DFT results

PBE run on VMoSe5 [No. 107] finished: cell volume V (14 atoms) = 506.0 Å³